Computed values

ordered Mg1.5Zn0.5Au (Cmmm, No. 65) | DFT (r2SCAN) | width of the hyperbolic range of photon energy 0.00 eV | chroma C* 0.4 | lightness L* 95 | redness a* 0.00 | yellowness b* 0.0 | least plasma energy over polarisations 7.79 eV
Pd3Te4 (C2/m, No. 12) | DFT (r2SCAN) | width of the hyperbolic range of photon energy 0.00 eV | chroma C* 7 | lightness L* 87 | redness a* -1 | yellowness b* 7 | least plasma energy over polarisations 3.73 eV
YGe4 (Cmmm, No. 65) | DFT (r2SCAN) | width of the hyperbolic range of photon energy 0.00 eV | chroma C* 2 | lightness L* 87 | redness a* 1 | yellowness b* 2 | least plasma energy over polarisations 2.99 eV